We ran r2SCAN+rVV10 on Ni2InSbO6 (space group R3) and found that its net magnetic moment is 0.00 μB/formula unit.